Calculated properties

When Ce3Pm4SmN8 [R-3m, rhombohedral] is calculated with r²SCAN, the E_hull is 0.0 meV per atom, the Fermi-level density of states is 0.46 per eV per atom, the γ_band is 17.3 mJ/(mol K²), the D_calc is 8.00 g/cm3 and the net magnetic moment excluding the Pm and Sm 4f moments is 0.00 μB per formula unit.
We ran r²SCAN on La2Rh2Au [Cmmm] and found that its E_hull is 8 meV per atom, its cohesion energy is 5.23 eV per atom, its Fermi-level density of states is 0.55 per eV per atom, its γ_band is 6.50 mJ/(mol K²), its D_calc is 9.73 g/cm3 and its formation energy per atom including spin-orbit coupling is -0.800 eV per atom.